{"compound": "Na5AgP2", "space_group": "P6_3/mmc", "method": "DFT (r2SCAN)", "energy above hull [meV/atom]": 19, "cohesive energy [eV/atom]": 2.31, "density [g/cm³]": 2.52}
{"compound": "ordered Cs0.5Na0.5HgF4", "space_group": "P-1", "method": "DFT (r2SCAN)", "energy above hull [meV/atom]": 36, "cohesive energy [eV/atom]": 2.69, "density [g/cm³]": 5.56, "formation energy with spin-orbit coupling [eV/atom]": -1.889}
{"compound": "Cs3SrIn3I8", "space_group": "R-3m", "method": "r²SCAN+rVV10", "energy above hull [meV/atom]": 70, "cohesive energy [eV/atom]": 2.85, "density [g/cm³]": 4.03, "formation energy with spin-orbit coupling [eV/atom]": -1.240}
{"compound": "Cs2K2TeO5", "space_group": "P42/mnm", "method": "DFT (r2SCAN)", "energy above hull [meV/atom]": 0.0, "cohesive energy [eV/atom]": 3.56, "density [g/cm³]": 4.52, "formation energy with spin-orbit coupling [eV/atom]": -1.602}
{"compound": "Cs2KHfOF5", "space_group": "I4mm", "method": "DFT (r2SCAN)", "energy above hull [meV/atom]": 4, "cohesive energy [eV/atom]": 4.98, "density [g/cm³]": 4.96, "formation energy with spin-orbit coupling [eV/atom]": -3.395}
{"compound": "Cs2RbLuCl6", "space_group": "Fm-3m", "method": "r²SCAN+rVV10", "energy above hull [meV/atom]": 33, "cohesive energy [eV/atom]": 3.98, "density [g/cm³]": 3.49}
{"compound": "Ce8FeS17", "space_group": "C2/m", "method": "DFT (r2SCAN)", "energy above hull [meV/atom]": 39, "cohesive energy [eV/atom]": 5.26, "density [g/cm³]": 4.85}
{"compound": "BaGeSi3O9", "space_group": "P-6c2", "method": "DFT (r2SCAN)", "energy above hull [meV/atom]": 0.0, "cohesive energy [eV/atom]": 6.12, "density [g/cm³]": 4.03}